First-principles data

Formula & Symmetry & Functional & Slowest magnon speed [km/s] \\
\hline
ZrTi$_{2}$V & P4/mmm, No. 123 & r2SCAN & 19 \\